Crystal, Symmetry, Case, Functional, Result
rhombohedral VTaMg2O6, "R3, rhombohedral", at 300 K, r2SCAN+U, cubic forces at classical thermal displacements percent of harmonic 16; four phonon percent of heat carrying phonons scattering 3; tunnelling percent of conductivity 7
orthorhombic ZnBa2P2, "Ibam, orthorhombic", at 300 K, r2SCAN+rVV10, cubic forces at classical thermal displacements percent of harmonic 21; four phonon percent of heat carrying phonons scattering 6; tunnelling percent of conductivity 6
orthorhombic CaBaGe, "Pnma, orthorhombic", at 600 K, DFT (r2SCAN), cubic forces at classical thermal displacements percent of harmonic 27; four phonon percent of heat carrying phonons scattering 13; tunnelling percent of conductivity 18
orthorhombic KH2PO4, -, at 300 K, DFT (r2SCAN), cubic forces at classical thermal displacements percent of harmonic 16; tunnelling percent of conductivity 24